First-principles data

[r²SCAN] Zr2Pd4ZnGa (space group P-6m2), 2 + 2 superlattice: formation energy from the elements = -0.7 eV/atom
[HSE] Na2Cu2ZrTe4 (space group C2/m, #12): formation energy from the elements = -0.8 eV/atom